Simulation summary

Crystal, Space group, System, Functional, Result
TaMoCuPt, "Pmmm, No. 47", lattice fixed to that of TaMoIrPt, PBEsol+DMFT, electronic heat capacity coefficient γ 9.256 mJ/(mol K²)
Zr₃Au₄Zn₂, "C2/m, No. 12", -, r²SCAN, energy above hull 0.0 meV/atom; cohesive energy 4.32 eV/atom; states at Fermi level 0.33 per eV per atom; unenhanced Sommerfeld coefficient 7.11 mJ/(mol K²); density 12.35 g/cm³; formation energy with spin-orbit coupling -0.607 eV/atom